Ca8PtAu2 (space group No. 12) / r2SCAN meta-GGA / volume 34.3 Å³ per atom
PdAgAu2 (space group No. 123) / r2SCAN meta-GGA / CIE 1976 lightness 81 / a* value 1 / CIELAB b* (+ yellow, − blue) 5 / chroma C* 5
Zr2Mn3Ir (space group R-3m) / r2SCAN meta-GGA / shortest Mn–Mn bond length 2.57 Å / shortest Mn–Ir bond length 2.61 Å / shortest Zr–Ir bond length 3.01 Å
Sc3Ga4 (space group Immm) / r2SCAN+rVV10 (remark: the magnetic order is undecided) / maximum atomic magnetic moment μ_max 0.22 μB / saturation magnetic polarisation Js 0.00 T / absolute DOS spin polarization at EF 0.00 % / min(E_non-FM) − EFM -1 meV per magnetic atom